tetragonal TaZn₁₂ in I4/mmm, No. 139 was studied in r²SCAN, where its hull distance equals 63 meV atom⁻¹, its cohesive energy equals 1.95 eV per atom, its Fermi-level density of states equals 0.21 per eV per atom, its bare linear specific-heat coefficient γ_b equals 6.6 mJ/(mol K²), its mass per unit volume equals 8.72 g cm⁻³ and its ΔE_f with SOC equals 0.026 eV per atom.
Within PBEsol+DMFT, the (100) tetragonal CoNi₂Zn surface in I4/mmm, No. 139 (t_film = 3.5 Å) is found to have a Sommerfeld constant of 142.48 mJ/(mol K²).